Computed values

Task: estimate the RPBE against the same mixture relaxed again result for tetragonal Hf(CN₂)₂ (P4₂/mnm, No. 136) (compare: mixture).
Answer: energy above the competing-phase mixture (RPBE) 68 meV atom⁻¹